Simulation summary

Ca2Pt3InAl4 in P-4m2
functional: r²SCAN
calculated band-gap energy: 0.00 eV

Ba2CdTe3 (barium cadmium telluride) in No. 62
functional: HSE
calculated band-gap energy: 2.17 eV

YScSn2 intermetallic in No. 6
functional: HSE03
calculated band-gap energy: 0.00 eV

Cd3HgS4 (cadmium mercury sulfide) in No. 65
functional: HSE
calculated band-gap energy: 0.70 eV

Ti2V2C3 in R3m, at 12 GPa
functional: LAK
calculated band-gap energy: 0.00 eV

breathing pyrochlore LiInCr4O8
functional: HSE
calculated band-gap energy: 4.11 eV

CsNaMoCl6 (cesium sodium molybdenum chloride) in No. 149
functional: HSE
calculated band-gap energy: 1.53 eV

MnRh4Sn6 intermetallic in No. 121
functional: r²SCAN
calculated band-gap energy: 0.00 eV

fluorite-type barium bromide in No. 225
functional: LDA
calculated band-gap energy: 4.25 eV

Sc3RhS6 in R-3
functional: HSE
calculated band-gap energy: 1.42 eV